Formula; Space group; Theory; Least pitch of two waveguides at 1550 nm [nm]
Cd4ZnSe5; I-4; MPB, on r2SCAN with the gap of HSE06; 1610